Calculated properties

Calculations on La4Bi3 in I-43d with PBEsol, harmonic yield a minimum PBEsol ω_opt at Γ (< 0 if imaginary) of 50 cm^-1, a highest zone-centre vibrational frequency in PBEsol neglecting LO–TO splitting of 124 cm^-1, a PBEsol-calculated frequency of the lowest-lying cell-doubling phonon (negative for an unstable mode) of 34 cm^-1, a PBEsol minimum phonon frequency ω_min (negative if imaginary, otherwise set to 0) of 0 cm^-1, an ω_max (PBEsol phonons) of 124 cm^-1 and a mean vibrational frequency calculated with the PBEsol functional of 83 cm^-1.